Simulation summary

[DFT (r2SCAN)] Bi₂O₂Te₀.₂₅Se₀.₇₅ (I4/mmm), disordered solid solution: alloy formation energy relative to the end members = 5.1 meV per atom, regular-solution coefficient of the mixing energy = 0.137 eV per shared site, D_calc = 9.42 g cm⁻³, relative volume deviation from Vegard's law = 0.2 %
[DFT (r2SCAN)] Sc₂GeSiO₇ (C2/m), disordered solid solution: alloy formation energy relative to the end members = 4.4 meV per atom, regular-solution coefficient of the mixing energy = 0.096 eV per shared site, D_calc = 3.82 g cm⁻³, relative volume deviation from Vegard's law = -0.1 %
[DFT (r2SCAN)] Nb₂.₂₅Cr₀.₇₅B₄ (Immm), disordered solid solution: alloy formation energy relative to the end members = 47.8 meV per atom, regular-solution coefficient of the mixing energy = 0.594 eV per shared site, D_calc = 6.90 g cm⁻³, relative volume deviation from Vegard's law = 1.6 %
[r2SCAN+rVV10] La₀.₂₆₇Pb₀.₇₃₃S (Fm-3m), disordered solid solution (remark: The cell didn't keep the structure that is given, since its atoms lie 0.37 Å (rms) from their sites and it was strained by 5%, so its values are those of a distorted form): alloy formation energy relative to the end members = 17.4 meV per atom, regular-solution coefficient of the mixing energy = 0.178 eV per shared site, D_calc = 6.74 g cm⁻³, relative volume deviation from Vegard's law = 5.4 %
[DFT (r2SCAN)] Nb₀.₇₆₇Ta₀.₂₃₃N (P-6m2), disordered solid solution: alloy formation energy relative to the end members = -2.1 meV per atom, regular-solution coefficient of the mixing energy = -0.023 eV per shared site, D_calc = 9.76 g cm⁻³, relative volume deviation from Vegard's law = 0.0 %
[DFT (r2SCAN)] Ti₅Ge₁.₅Ga₁.₅ (P6₃/mcm), disordered solid solution: alloy formation energy relative to the end members = -10.0 meV per atom, regular-solution coefficient of the mixing energy = -0.107 eV per shared site, spin magnetisation per atom = 0.09 μB/atom, D_calc = 5.79 g cm⁻³, relative volume deviation from Vegard's law = -0.1 %
[DFT (r2SCAN)] Pd0.25Ir0.75Si (Pnma), random alloy: alloy formation energy relative to the end members = -45.5 meV per atom, regular-solution coefficient of the mixing energy = -0.486 eV per shared site, D_calc = 11.51 g cm⁻³, relative volume deviation from Vegard's law = 0.4 %
[DFT (r2SCAN)] Zn0.25Cu0.75WO4 (P2/c), random alloy (remark: The cell didn't keep the structure that is given, since the atoms of one kind of site moved 0.11 Å together and it was strained by 6%, so its values are those of a distorted form): alloy formation energy relative to the end members = 4.1 meV per atom, regular-solution coefficient of the mixing energy = 0.131 eV per shared site, D_calc = 7.80 g cm⁻³
[DFT (r2SCAN)] Mg2Ge0.371Si0.629 (Fm-3m), random alloy: alloy formation energy relative to the end members = 0.0 meV per atom, regular-solution coefficient of the mixing energy = 0.000 eV per shared site, D_calc = 2.42 g cm⁻³, relative volume deviation from Vegard's law = 0.0 %
[DFT (r2SCAN)] Pt₀.₇₄₆Fe₀.₂₅₄ (Fm-3m), disordered solid solution: alloy formation energy relative to the end members = -242.8 meV per atom, regular-solution coefficient of the mixing energy = -1.281 eV per shared site, spin magnetisation per atom = 1.10 μB/atom, D_calc = 18 g cm⁻³, relative volume deviation from Vegard's law = 2.0 %
[DFT (r2SCAN)] Ga1.5Ag0.5O3 (C2/m), random alloy (remark: The cell didn't keep the structure that is given, since its atoms moved up to 0.9 Å from their sites, so its values are those of a distorted form): alloy formation energy relative to the end members = 58.2 meV per atom, regular-solution coefficient of the mixing energy = 0.775 eV per shared site, spin magnetisation per atom = 0.03 μB/atom, D_calc = 6.18 g cm⁻³, relative volume deviation from Vegard's law = 0.1 %
[DFT (r2SCAN)] Nb0.733Ta0.267C (Fm-3m), random alloy: alloy formation energy relative to the end members = -3.1 meV per atom, regular-solution coefficient of the mixing energy = -0.032 eV per shared site, D_calc = 9.51 g cm⁻³, relative volume deviation from Vegard's law = 0.0 %
[r2SCAN+rVV10] AgAlTeS (I-42d), disordered solid solution: alloy formation energy relative to the end members = 40.4 meV per atom, regular-solution coefficient of the mixing energy = 0.323 eV per shared site, D_calc = 4.86 g cm⁻³, relative volume deviation from Vegard's law = -0.6 %
[DFT (r2SCAN)] Ca₀.₁₀₈Ba₀.₈₉₂O (Fm-3m), disordered solid solution: alloy formation energy relative to the end members = 35.0 meV per atom, regular-solution coefficient of the mixing energy = 0.728 eV per shared site, D_calc = 5.78 g cm⁻³, relative volume deviation from Vegard's law = 0.6 %
[DFT (r2SCAN)] La0.25Gd1.75O3 (Ia-3), random alloy: alloy formation energy relative to the end members = 5.5 meV per atom, regular-solution coefficient of the mixing energy = 0.126 eV per shared site, spin magnetisation per atom = 0.00 μB/atom, D_calc = 7.40 g cm⁻³, relative volume deviation from Vegard's law = -0.1 %
[r2SCAN+rVV10] Cd₀.₃₇₁Pb₀.₆₂₉Se (Fm-3m), disordered solid solution: alloy formation energy relative to the end members = 16.6 meV per atom, regular-solution coefficient of the mixing energy = 0.142 eV per shared site, D_calc = 7.85 g cm⁻³, relative volume deviation from Vegard's law = 0.3 %
[DFT (r2SCAN)] Ca₀.₂Sr₁.₈CuO₃ (Immm), disordered solid solution: alloy formation energy relative to the end members = 5.5 meV per atom, regular-solution coefficient of the mixing energy = 0.183 eV per shared site, spin magnetisation per atom = 0.00 μB/atom, D_calc = 5.38 g cm⁻³, relative volume deviation from Vegard's law = 0.1 %
[r2SCAN+U] LaSc₀.₅Ti₀.₅O₃ (Pnma), disordered solid solution: alloy formation energy relative to the end members = 3.5 meV per atom, regular-solution coefficient of the mixing energy = 0.069 eV per shared site, spin magnetisation per atom = 0.00 μB/atom, D_calc = 5.98 g cm⁻³, relative volume deviation from Vegard's law = 0.0 %
[r2SCAN+rVV10] Ge₀.₆₂₉Pb₀.₃₇₁Te (Fm-3m), disordered solid solution (remark: The cell didn't keep the structure that is given, since the atoms of one kind of site moved 0.16 Å together, so its values are those of a distorted form): alloy formation energy relative to the end members = 15.7 meV per atom, regular-solution coefficient of the mixing energy = 0.135 eV per shared site, D_calc = 6.87 g cm⁻³, relative volume deviation from Vegard's law = 4.2 %
[r2SCAN+rVV10] Ca₄Bi₀.₄₆₇P₁.₅₃₃O (I4/mmm), disordered solid solution: alloy formation energy relative to the end members = 16.6 meV per atom, regular-solution coefficient of the mixing energy = 0.324 eV per shared site, D_calc = 3.38 g cm⁻³, relative volume deviation from Vegard's law = 0.3 %
[r2SCAN+rVV10] Ru₀.₇₅V₁.₂₅O₅ (Pmmn), disordered solid solution: alloy formation energy relative to the end members = 43.7 meV per atom, regular-solution coefficient of the mixing energy = 0.653 eV per shared site, D_calc = 4.33 g cm⁻³, relative volume deviation from Vegard's law = -3.4 %
[DFT (r2SCAN)] Zr₀.₅Sc₀.₅N (Fm-3m), disordered solid solution: alloy formation energy relative to the end members = -39.3 meV per atom, regular-solution coefficient of the mixing energy = -0.315 eV per shared site, D_calc = 5.83 g cm⁻³, relative volume deviation from Vegard's law = -0.1 %
[DFT (r2SCAN)] Au₀.₅₀₈Co₀.₄₉₂ (Fm-3m), disordered solid solution: alloy formation energy relative to the end members = 196.8 meV per atom, regular-solution coefficient of the mixing energy = 0.787 eV per shared site, spin magnetisation per atom = 0.98 μB/atom, D_calc = 14.54 g cm⁻³, relative volume deviation from Vegard's law = 5.5 %
[DFT (r2SCAN)] Sc0.233Ti0.767N (Fm-3m), random alloy: alloy formation energy relative to the end members = 11.7 meV per atom, regular-solution coefficient of the mixing energy = 0.131 eV per shared site, D_calc = 5.15 g cm⁻³, relative volume deviation from Vegard's law = -0.4 %